Computed values

compound & space group & case & functional & remark & result \\
\hline
α-quartz SiO2 & P3221 & Mg on Si's site next to S on O's site & r²SCAN & the host may rearrange around Mg_Si(+1); a lower state of Mg_Si(+1) may be missing & pair binding energy ((Mg(Si)–S(O))²⁺ from Mg(Si)⁺ + S(O)⁺, positive = bound) 6.07 eV \\
baddeleyite (ZrO₂) & - & complex of silicon on the zirconium site and titanium on the zirconium site & PBE0 & some electrons of Si_Zr–Ti_Zr(-3) may be the host's own; some electrons of Si_Zr(-2) may be the host's own & pair binding energy ((Si(Zr)–Ti(Zr))³⁻ from Si(Zr)²⁻ + Ti(Zr)⁻, positive = bound) -0.06 eV \\
CaF2 & Fm-3m & O on F's site next to O on F's site & HSE06 & the host may rearrange around O_F(+2) & pair binding energy (Fermi level at the host's own trapped hole's level, positive = bound) 2.94 eV \\
beta-Ga₂O₃ & C2/m & complex of tin on the gallium site and zirconium on the gallium site & HSE06 & - & pair binding energy ((Sn(Ga)–Zr(Ga))²⁺ from Sn(Ga)⁺ + Zr(Ga)⁺, positive = bound) -0.41 eV \\
zinc-blende GaSb & - & complex of zinc on the gallium site and a hydrogen interstitial defect & HSE06 & - & pair binding energy ((Zn(Ga)–Hᵢ)⁰ from Zn(Ga)⁻ + Hᵢ⁺, positive = bound) 0.54 eV \\
beta-Si₃N₄ & - & complex of magnesium on the silicon site and an oxygen interstitial defect & HSE06 & Mg_Si–O_i(+1) can rearrange into a lower defect; Mg_Si–O_i can rearrange into a lower defect & pair binding energy (EF at the VBM, positive = bound) 1.62 eV \\
wurtzite GaN & P63mc & In on Ga's site next to Mg on Ga's site & HSE06 & - & pair binding energy (EF at midgap, positive = bound) -0.02 eV; pair binding energy (EF at the CBM, positive = bound) -0.02 eV \\